Crystal  Space group  System  measured  Functional  Remark  Result
MnMg₂N₃  P1̄, no. 2  -1% uniaxial strain parallel to [001]  -  PBEsol  doubtful: the gap is so narrow that the bands may be crossed or inverted  theoretical minimum vertical band gap 0.205 eV
film of P3₁21 Te(101̄0) on I4/mcm SrS₂(112)  -  -  -  r2SCAN+rVV10  -  interfacial work of separation 0.54 J/m²; shortest interatomic distance across the interface 3.00 Å; interfacial dipole 0.43 eV
SnSiSe3  P-31m  -  -  r2SCAN+rVV10  -  hyperbolic spectral bandwidth Δ(ħω) 0.19 eV; average interband ε₂ between 800 and 2500 nm 2.9
Li2N2C2SO  Pm  -  -  r2SCAN+D3(BJ)  -  theoretical electronic band gap 4.53 eV
Bi₇Pd₂Ba₃  Cmmm, no. 65  -  -  r2SCAN+rVV10  -  DOS(EF) 0.57 per eV per atom
(100) full-Heusler TiMn₂Si surface  -  -  -  r2SCAN  -  surface energy per unit area 1.76 J/m²
In₂MnGeO₆  R3, no. 146  -  -  r2SCAN+U  -  CBM effective mass 0.25 m_0
Cs3W2Cl9  P63/mmc  (0001) surface, ending in Cs over 3 Cl, from the bulk band edges  -  r2SCAN+U+rVV10  -  surface IP 5.79 eV
Ti₄BN₂  Cmcm, no. 63  dilute limit of Si doping  -  r2SCAN  it replaces B  solution energy at the solubility limit 0.63 eV; solute-induced volume change 7.6 Å³ per solute atom
(201̄) Zn₂SrF₆ surface  C2/m, no. 12  terminated by F over Zn  -  r2SCAN  -  displacement of surface fluorine atoms away from the middle of the slab -0.02 Å
Ga₃AlNBi₃  Pmm2, no. 25  -  -  PBEsol  -  average volume per atom 24.8 A^3/atom
Al₈Ag₂RhTi  P422, no. 89  -  -  PET-OMat-S (machine-learned potential)  -  lowest zone-center optical phonon frequency (negative if imaginary) -62.45 1/cm
HgCuAgGeS₄  I4̄, no. 82  n-type carriers  -  HSE06 + SOC  -  Seebeck coefficient (1e+18 cm⁻³ doping, 300 K) -249 uV/K; Seebeck coefficient (1e+19 cm⁻³ doping, 300 K) -93 uV/K; Seebeck coefficient (1e+20 cm⁻³ doping, 300 K) -27 uV/K
4H-SiC  -  Mn hopping between interstitial positions, doubly positive, unpaired electrons: 5  -  r2SCAN  this method missed its lab check  Em in the (0 0 1) plane 2.34 eV
Nb₁₂Li₁₁O₃₆  P1, no. 1  -  -  HSE06  -  theoretical lowest direct bandgap 2.54 eV
(101) Ni₂Si surface  I4/mmm, no. 139  spin-unpolarized  Ni2Si (Pnma): work function = 4.94 eV  r2SCAN  -  work function Φ 4.54 eV
PtPdLa₂P₂  P6̄m2, no. 187  -  -  r2SCAN  -  bulk modulus B 116 GPa
diamond cubic Si  Fd-3m  C on Si's site next to C on Si's site  -  HSE06  -  net spin moment at charge -1 1 μB; net spin moment at charge -2 0 μB
alpha-quartz GeO₂  -  O vacancy paired with a Ge vacancy  -  HSE06  the host may rearrange around v_Ge–v_O(-4); v_Ge–v_O(-4) may not be converged; v_Ge–v_O can rearrange into a lower defect; v_Ge(-4) may not be converged; v_Ge can rearrange into a lower defect  Eb (positive means attraction) for (V_Ge–V_O) (q = -4) formed from V_Ge (q = -4) + V_O (q = 0) 1.47 eV
ZrFeIr  Imma  -  -  r2SCAN  -  average volume per atom 15.9 A^3/atom
Ga2SnO4  Ama2  -  -  HSE06  -  theoretical lowest direct bandgap 4.22 eV; theoretical Eg (with SOC) 4.15 eV
SnCrAgS₄  Imma, no. 74  -  -  r2SCAN  -  hole effective mass along c 0.91 m_0; effective mass of holes in the a direction 1.4 m_0; hole effective mass along the b axis 2.1 m_0
MgTi4SnC2  P-6m2  -  -  r2SCAN  -  reflectance (λ = 450 nm) 39 %; reflectance (λ = 550 nm) 46 %; reflectance (λ = 633 nm) 51 %; reflectance (λ = 650 nm) 52 %
Ru₄Sr₄O₁₁  P1, no. 1  absolute temperature 300 K  -  r2SCAN  -  frequency below which phonons contribute 50% of κL 76 1/cm; frequency below which phonons contribute 90% of κL 548 1/cm